According to r2SCAN with HSE06's shift, non-crystalline Ge0.23Si0.38Se0.39 (remark: a learned potential made the glass; this method failed a lab check: Tauc gap, between like materials) has a calculated optical band gap Eg from the Tauc plot of 1.314 eV. At the r2SCAN meta-GGA level, a Cl(O)-Ti(Ga) pair in β-gallium oxide in C2/m, no. 12 shows a lowest energy found at a separation of 3.53 Å relative to the nearest-neighbor pair (charge state +2) of -0.34 eV, a lowest energy found at a separation of 3.65 Å relative to the nearest-neighbor pair (charge state +2) of -0.39 eV and a lowest energy found at a separation of 4.4 Å relative to the nearest-neighbor pair (charge state +2) of -0.31 eV. At the HSE06 hybrid DFT level, the YBO2Se (100) surface in Cmc21, no. 36 (top layer YBO2Se, then YBO2Se, from the bulk band edges) shows a surface EA of 2.08 eV. At the r2SCAN meta-GGA level, a-Cu0.55Fe0.21Al0.19P0.05 (remark: a learned potential made the glass; some cells are partly ordered) shows a specific heat capacity in the harmonic approximation at 100 K of 0.266 J/(g K), a specific heat capacity in the harmonic approximation at 150 K of 0.350 J/(g K), a specific heat capacity in the harmonic approximation at 200 K of 0.393 J/(g K), a specific heat capacity in the harmonic approximation at 250 K of 0.417 J/(g K), a specific heat capacity in the harmonic approximation at room temperature of 0.432 J/(g K) and a specific heat capacity in the harmonic approximation at 400 K of 0.447 J/(g K). According to r2SCAN with HSE06 band edges, interstitial H in Cs2I4O11 in P21/c (in equilibrium with the phases into which the crystal would decompose) has a defect formation energy ΔHD,q (q = +1, EF = EV) of -1.04 eV, a defect formation energy ΔHD,q (q = 0, EF = EV) of 1.98 eV and a defect formation energy ΔHD,q (q = -1, EF = EV) of 4.42 eV. At the r2SCAN+U level, BaNi2V2O8 in R-3 shows an electron band mass of 6.00 mₑ. At the r2SCAN meta-GGA level, La2Ir2Cu in Immm, no. 71 shows a Drude plasma energy of 4.1 eV, a root-mean-square Fermi velocity of 0.49 ×10⁶ m/s, a DOS at EF summed over both spin channels of 0.56 per eV per atom, a dimensionless electron–phonon coupling (EPC) strength λ of 0.65, a transport e-ph coupling strength (λtr) of 0.60 and a median phonon energy weighted by α_tr²F(ω)/ω of 7.7 meV. According to r2SCAN+rVV10, C12I4F6 in P21212, no. 18 has an enthalpy of formation of -0.36 eV atom⁻¹.